Calculated properties

crystal, space group, case, method, remark, result
Ba4NiO6, No. 167, at 600 kelvin, r2SCAN+U, -, upper cut-off frequency enclosing 50% of the integrated spectral thermal conductivity κ(ω) for 100 nm grains 56 cm⁻¹; upper cut-off frequency enclosing 90% of the integrated spectral thermal conductivity κ(ω) for 100 nm grains 221 cm⁻¹
Ti4GeSiC2, No. 187, -, GGA-PBEsol, -, frequency of the lowest Γ-point optical mode (negative values denote imaginary frequencies) 113.2 cm⁻¹; ρ_ph(300 K) in the ab plane 14.31 μΩ·cm; phonon contribution to the c-axis resistivity at 300 K 26.27 μΩ·cm; λ_e-ph 0.274; electronic mean free path at T = 300 K 8.945 nm
IrSiTe, No. 14, -, HSE06 + SOC, -, intrinsic S at T = 900 K (DOS scattering model) 593 uV/K
Ca2YW2O8(AsO4), I41/a, -, r²SCAN, -, elastic constant C11 187 GPa; elastic constant C12 104 GPa; elastic constant C13 68.5 GPa; elastic constant C33 159 GPa; elastic constant C44 31.8 GPa; elastic constant C66 69.3 GPa
Pu5Pb3, No. 140, -, r²SCAN, -, total magnetic moment per atom 3.7 μB per atom
Cu5Au2Zn, I4/mmm, -, r²SCAN, elastically unstable, density 12.2 g/cc
LaZnSn, P-6m2, -, r²SCAN, -, partial DOS of La 5d states at E_F per eV and La atom 1.36; partial DOS of La 4f states at E_F per eV and La atom 0.078; partial DOS of Zn 3d states at E_F per eV and Zn atom 0.011; partial DOS of Sn 5s states at E_F per eV and Sn atom 0.009; partial DOS of Sn 5p states at E_F per eV and Sn atom 0.16
MoFeNi14, No. 123, -, r²SCAN, -, volume 11 Å³ per atom
Na3AgNp3S8, R-3m, -, r²SCAN, -, energy offset ΔE to the next same-spin valence band 0.00 eV
KNiPO4·H2O, Pmn21, -, r2SCAN+U and HSE06, -, frequency of the highest polar LO mode 3570 cm⁻¹
K3Gd(PO4)2, No. 11, -, r²SCAN, -, K 3p electron count per atom (filled states) 6.0; mean energy of the filled potassium 3p states measured from the valence band edge -11.45 eV; Gd 5d electron count per atom (filled states) 1.2; mean energy of the filled gadolinium 5d states measured from the valence band edge -3.38 eV; Gd 4f electron count per atom (filled states) 7.1; mean energy of the filled gadolinium 4f states measured from the valence band edge -2.59 eV
Sc2MgFe, No. 123, -, r²SCAN, -, Drude plasma frequency 3.87 eV; √⟨v_F²⟩ 3.93 ×10⁵ m/s; λ × ρ_0 14.8 ×10⁻¹⁶ Ω m²; lowest Drude plasma frequency 3.23 eV; maximum Drude plasma frequency 4.16 eV; figure of merit ρλ along the optimal transport axis 12.7 ×10⁻¹⁶ Ω m²